Q: What does r2SCAN meta-GGA give for strontium phosphide (SrP2) (P21/c)?
A: The frequency of the highest phonon mode is 429 cm⁻¹, the DOS-weighted average phonon frequency ωav is 201 cm⁻¹, the Debye temperature from the mean phonon frequency is 386 K, the width of the widest forbidden frequency range between phonon bands is 123 cm⁻¹, the energy of zero-point lattice vibrations is 37.4 meV atom⁻¹ and the specific isochoric heat capacity cv at T = 298 K is 0.453 J/g·K.

Q: What does r2SCAN meta-GGA give for ZrNiPt (Cmcm)?
A: The magnitude of the Ni quadrupole coupling constant is 14.6 MHz and the highest-frequency Ni NQR line is 7.30 MHz.

Task: estimate the MACE-MPA-0 (machine-learned potential) result for ordered Ti0.5Zr0.5NbSi (I4mm).
Answer: wavenumber of the lowest-lying optical phonon at the Brillouin zone centre (negative if imaginary) 121.9 cm⁻¹

Q: What does r2SCAN meta-GGA give for Ca2(BO3)Cl (P21/c) (calculated at 600 K)?
A: The cutoff frequency for 50% of the phonon heat transport in 100 nm grains is 76 cm⁻¹ and the cutoff frequency for 90% of the phonon heat transport in 100 nm grains is 199 cm⁻¹.